formula  symmetry  functional  result
Hf₂Pd₉Cu  P4/mmm  DFT (r2SCAN)  elastic tensor component C11 236 GPa; elastic tensor component C12 157 GPa; elastic tensor component C13 156 GPa; elastic tensor component C33 230 GPa; elastic tensor component C44 99.2 GPa; elastic tensor component C66 96.3 GPa
ZrCuAu₂  Pmmn  DFT (r2SCAN)  elastic tensor component C11 239 GPa; elastic tensor component C12 98.0 GPa; elastic tensor component C13 123 GPa; elastic tensor component C22 194 GPa; elastic tensor component C23 146 GPa; elastic tensor component C33 230 GPa
ZnAl₂Se₂S₂  Pm  DFT (r2SCAN)  elastic tensor component C44 21.0 GPa; elastic tensor component C55 20.0 GPa; elastic tensor component C66 20.4 GPa; elastic tensor component C15 -1.5 GPa; elastic tensor component C25 -1.2 GPa; elastic tensor component C35 -1.6 GPa
FeH₁₀C₈O₁₂  P1̄  r2SCAN+U+rVV10  elastic tensor component C11 81.7 GPa; elastic tensor component C12 46.2 GPa; elastic tensor component C13 22.4 GPa; elastic tensor component C22 70.0 GPa; elastic tensor component C23 31.8 GPa; elastic tensor component C33 56.5 GPa
AlC4N2H4Br3  C2/c  r2SCAN+rVV10  elastic tensor component C46 -2.5 GPa
Mg4Sb2O9  P-1  DFT (r2SCAN)  elastic tensor component C11 290 GPa; elastic tensor component C12 72.4 GPa; elastic tensor component C13 113 GPa; elastic tensor component C22 250 GPa; elastic tensor component C23 102 GPa; elastic tensor component C33 253 GPa
Er₃Ru₄Ge₁₃  Pm3̄n  DFT (r2SCAN)  elastic tensor component C11 215 GPa; elastic tensor component C12 75.8 GPa; elastic tensor component C44 56.1 GPa
Nb₂NiSe₆  C2/m  r2SCAN+rVV10  elastic tensor component C46 -5.5 GPa
InAsSe₃S  P1  r2SCAN+rVV10  elastic tensor component C11 37.5 GPa; elastic tensor component C12 9.3 GPa; elastic tensor component C13 22.7 GPa; elastic tensor component C22 32.4 GPa; elastic tensor component C23 21.8 GPa; elastic tensor component C33 34.4 GPa
NbPdPt  Cmcm  DFT (r2SCAN)  elastic tensor component C44 75.4 GPa; elastic tensor component C55 81.9 GPa; elastic tensor component C66 87.2 GPa
La₂Mg₄AgAu  Amm2  DFT (r2SCAN)  elastic tensor component C11 68.4 GPa; elastic tensor component C12 42.6 GPa; elastic tensor component C13 30.8 GPa; elastic tensor component C22 76.9 GPa; elastic tensor component C23 43.6 GPa; elastic tensor component C33 88.9 GPa
UO2(C2O4)·3H2O  P21/c  r2SCAN+rVV10  elastic tensor component C11 22.9 GPa; elastic tensor component C12 10.6 GPa; elastic tensor component C13 15.0 GPa; elastic tensor component C22 33.6 GPa; elastic tensor component C23 15.6 GPa; elastic tensor component C33 22.3 GPa
Y₂ScN₃  Immm  DFT (r2SCAN)  elastic tensor component C11 365 GPa; elastic tensor component C12 92.3 GPa; elastic tensor component C13 82.0 GPa; elastic tensor component C22 349 GPa; elastic tensor component C23 94.4 GPa; elastic tensor component C33 366 GPa
Ta₂Nb₃W₂  C2/m  DFT (r2SCAN)  elastic tensor component C46 -8.0 GPa
Na₆O(SO₄)₂  Fm3̄m  DFT (r2SCAN)  elastic tensor component C11 86.1 GPa; elastic tensor component C12 30.0 GPa; elastic tensor component C44 21.6 GPa
FePd₆Cu₂  Fmmm  DFT (r2SCAN)  elastic tensor component C11 234 GPa; elastic tensor component C12 163 GPa; elastic tensor component C13 133 GPa; elastic tensor component C22 214 GPa; elastic tensor component C23 162 GPa; elastic tensor component C33 238 GPa